Calculated properties

BaCaRu2O6 (Pmn21), at 5 GPa / PBEsol+DMFT / electronic heat capacity coefficient γ: 62.59 mJ/(mol K²)
MgHfCu<sub>4</sub> (F-43m, No. 216) / r2SCAN / energy above hull: 8 meV/atom / cohesive energy: 4.09 eV/atom / states at Fermi level: 0.28 per eV per atom / unenhanced Sommerfeld coefficient: 4.02 mJ/(mol K²) / density: 8.96 g/cm³ / formation energy with spin-orbit coupling: -0.146 eV/atom